{"compound": "SnHf3O8", "space_group": "I-42m", "method": "mBEEF", "unit cell volume (24 atoms) [Å³]": 267.4, "volume per atom [Å³]": 11.14}
{"compound": "Co2CuNiP2", "space_group": "P-4m2", "method": "GGA-PBEsol", "unit cell volume [Å³]": 64.89, "number of formula units Z": 1, "volume per atom [Å³]": 10.81}
{"compound": "Pb2SSe", "space_group": "R-3m", "method": "PW91", "unit cell volume (hexagonal axes) [Å³]": 347.3, "number of formula units Z": 3, "volume per atom [Å³]": 28.94}
{"compound": "IrRbSbO6", "space_group": "P312", "method": "N12", "unit cell volume [Å³]": 151.7, "number of atoms in the cell": 9}
{"compound": "GaAl2N3", "space_group": "P3m1", "method": "PET-MAD-S 1.6+D3(BJ) (machine-learned potential)", "unit cell volume (Z = 2) [Å³]": 127.6}
{"compound": "thortveitite-type scandium pyrogermanate", "method": "r²SCAN", "unit cell volume [Å³]": 274.3, "number of atoms in the cell": 22}
{"compound": "InCuSO", "space_group": "C2/m", "method": "r2SCAN+D3(BJ)", "unit cell volume [Å³]": 276.0, "number of atoms in the cell": 16, "volume per atom [Å³]": 17.25}
{"compound": "Ni2AgAl", "space_group": "Fm-3m", "method": "PET-OMat-S (machine-learned potential)", "unit cell volume (16 atoms) [Å³]": 209.5}